With DFT-r2SCAN, we obtain for hexagonal HoCo3Ga2 (P6/mmm) an electrons per atom (filled shells, Ho 5d) of 2.2, a band centre from the Fermi level (filled shells, Ho 5d) of -2.81 eV, an electrons per atom (filled shells, Co 3d) of 7.8, a band centre from the Fermi level (filled shells, Co 3d) of -2.36 eV, an electrons per atom (filled shells, Ga 4s) of 1.1 and a band centre from the Fermi level (filled shells, Ga 4s) of -7.36 eV. Calculations on Cs2MnNp2S6 (C2/m) with r²SCAN+rVV10 yield an electrons per atom (filled shells, Cs 5p) of 6.0, a band centre from the valence band top (filled shells, Cs 5p) of -8.52 eV, an electrons per atom (filled shells, Mn 3d) of 5.3, a band centre from the valence band top (filled shells, Mn 3d) of -2.56 eV, an electrons per atom (filled shells, Np 6d) of 2.3 and an electrons per atom (filled shells, Np 5f) of 3.9. Calculations on tetragonal Gd2CoGa8 (P4/mmm) with DFT-r2SCAN yield an electrons per atom (filled shells, Ga 4s) of 1.1, a band centre from the Fermi level (filled shells, Ga 4s) of -6.32 eV, an electrons per atom (filled shells, Ga 4p) of 1.9 and a band centre from the Fermi level (filled shells, Ga 4p) of -3.43 eV. With DFT-r2SCAN, we obtain for YCu5Al7 (Imm2) an electrons per atom (filled shells, Y 4d) of 2.6, a band centre from the Fermi level (filled shells, Y 4d) of -2.60 eV, an electrons per atom (filled shells, Cu 3d) of 9.7, a band centre from the Fermi level (filled shells, Cu 3d) of -4.00 eV, an electrons per atom (filled shells, Al 3p) of 2.4 and a band centre from the Fermi level (filled shells, Al 3p) of -4.11 eV. Calculations on orthorhombic La2WN4 (Fddd) with DFT-r2SCAN yield an electrons per atom (filled shells, La 5d) of 1.4, a band centre from the valence band top (filled shells, La 5d) of -2.26 eV, an electrons per atom (filled shells, La 4f) of 0.2, a band centre from the valence band top (filled shells, La 4f) of -1.34 eV, an electrons per atom (filled shells, W 5d) of 3.6 and a band centre from the valence band top (filled shells, W 5d) of -3.25 eV. With r²SCAN+U, we obtain for triclinic La2MgCrO6 (P-1) an electrons per atom (filled shells, O 2p) of 4.9 and a band centre from the valence band top (filled shells, O 2p) of -2.54 eV. Calculations on rhombohedral TlLa7Cl12 (R-3) with r²SCAN+rVV10 yield an electrons per atom (filled shells, La 5d) of 1.7, a band centre from the valence band top (filled shells, La 5d) of -3.61 eV, an electrons per atom (filled shells, La 4f) of 0.2, a band centre from the valence band top (filled shells, La 4f) of -3.25 eV, an electrons per atom (filled shells, Tl 6s) of 1.2 and a band centre from the valence band top (filled shells, Tl 6s) of -6.96 eV. Calculations on monoclinic Ca2Ir2InGe3 (Cm) with DFT-r2SCAN yield an electrons per atom (filled shells, Ir 5d) of 8.2, a band centre from the Fermi level (filled shells, Ir 5d) of -2.87 eV, an electrons per atom (filled shells, In 5s) of 1.3, a band centre from the Fermi level (filled shells, In 5s) of -5.75 eV, an electrons per atom (filled shells, In 5p) of 2.3 and a band centre from the Fermi level (filled shells, In 5p) of -3.11 eV.